DFT results

monoclinic WInO4 in P2_1/c by SevenNet-0 (machine-learned potential) => lowest ω_opt(Γ) (< 0 if imaginary) -222.1 1/cm